Computed values

When UOICl (space group R3m) is calculated with r2SCAN+rVV10 shifted to the HSE06 gap, the refractive index at 589 nm (across c) is 2.83 and the refractive index at 589 nm (along c) is 2.40.

When La2OSeCl2 (space group Pmc21) is calculated with r2SCAN shifted to the HSE06 gap, the refractive index at 589 nm (along a) is 2.27, the refractive index at 589 nm (along b) is 2.22 and the refractive index at 589 nm (along c) is 2.35.

We ran r2SCAN shifted to the HSE06 gap on Hf2ON2 (space group P1) and found that its refractive index at 589 nm (nearly perpendicular to the ab plane) is 2.70, its refractive index at 589 nm (along b) is 2.77 and its refractive index at 589 nm (at 3° from a) is 3.06.

When CdPb3Se4 (space group R-3m, #166) is calculated with r2SCAN+rVV10 shifted to the HSE06 gap, the refractive index at 589 nm (across c) is 5.38 and the refractive index at 589 nm (along c) is 5.25.

We ran r2SCAN+rVV10 shifted to the HSE06 gap on C12H8N2O4S (space group C2/c) and found that its refractive index at 589 nm (at 36° from a) is 1.71, its refractive index at 589 nm (along b) is 2.20 and its refractive index at 589 nm (at 45° from c) is 2.70.

We ran r2SCAN+U shifted to the HSE06 gap on MgO20P4V4 (space group P-1, #2) and found that its refractive index at 589 nm (at 41° from c) is 1.08, its refractive index at 589 nm (at 55° from c) is 2.13 and its refractive index at 589 nm (at 38° from a) is 2.38.

When Cl6CuRbSc (space group C2, #5) is calculated with r2SCAN+rVV10 shifted to the HSE06 gap, the refractive index at 589 nm (at 41° from c) is 1.67, the refractive index at 589 nm (at 47° from a) is 1.78 and the refractive index at 589 nm (along b) is 1.80.

We ran r2SCAN+U shifted to the HSE06 gap on Fe13O30Ti7 (space group P1, #1) and found that its refractive index at 589 nm (at 11° from b) is 2.46, its refractive index at 589 nm (at 17° from a) is 2.59 and its refractive index at 589 nm (at 3° from c) is 2.62.

We ran r2SCAN shifted to the HSE06 gap + spin-orbit coupling on CaBi2(O2)(PO4)2 (space group Fdd2) and found that its refractive index at 589 nm (along a) is 2.15, its refractive index at 589 nm (along b) is 2.04 and its refractive index at 589 nm (along c) is 2.01.

We ran r2SCAN shifted to the HSE06 gap on Ba2H8Zr (space group Pnma, #62) and found that its refractive index at 589 nm (along a) is 2.10, its refractive index at 589 nm (along b) is 2.07 and its refractive index at 589 nm (along c) is 2.11.

When Ba2Cu3F14Zn (space group C2/c, #15) is calculated with r2SCAN shifted to the HSE06 gap, the refractive index at 589 nm (nearly perpendicular to the ac plane) is 2.85, the refractive index at 589 nm (at 39° from c) is 2.96 and the refractive index at 589 nm (at 40° from a) is 1.71.

When PdPtS4 (space group C2/m, #12) is calculated with r2SCAN+rVV10 shifted to the HSE06 gap, the refractive index at 589 nm (at 25° from a) is 3.64, the refractive index at 589 nm (at 15° from c) is 5.26 and the refractive index at 589 nm (along b) is 5.67.

When ordered Sr0.5Ca0.5Al2O4 (space group Imm2, #44) is calculated with r2SCAN shifted to the HSE06 gap, the refractive index at 589 nm (along a) is 1.66, the refractive index at 589 nm (along b) is 1.68 and the refractive index at 589 nm (along c) is 1.67.

We ran r2SCAN+rVV10 shifted to the HSE06 gap on Bi2Cs2PuS6 (space group C2/m, #12) and found that its refractive index at 589 nm (perpendicular to the ab plane) is 2.47, its refractive index at 589 nm (along b) is 2.86 and its refractive index at 589 nm (along a) is 2.86.

We ran r2SCAN+rVV10 shifted to the HSE06 gap on FeSe2V (space group P21/c, #14) and found that its refractive index at 589 nm (at 13° from a) is 3.39, its refractive index at 589 nm (at 15° from c) is 4.27 and its refractive index at 589 nm (along b) is 3.82.

When O6Rb2Sr2U (space group C2/m, #12) is calculated with r2SCAN shifted to the HSE06 gap + spin-orbit coupling, the refractive index at 589 nm (perpendicular to the ab plane) is 1.73, the refractive index at 589 nm (along a) is 1.79 and the refractive index at 589 nm (along b) is 1.81.